Computed values

Compound  Space group  Functional  Result
K  Im-3m, No. 229  DFT (PBE)  volume of the conventional unit cell 147.3 Å³; number of atoms in the cell 2
Tl4MnSnF12  R-3m, No. 166  MACE-MPA-0 (machine-learned potential)  unit cell volume (hexagonal axes) 1071 Å³; number of atoms in the cell 54
Ag  -  SG4  unit-cell volume 66.66 Å³; number of atoms in the cell 4
TiGeO4  I-4, No. 82  r2SCAN meta-GGA  cell volume V (12 atoms) 246.0 Å³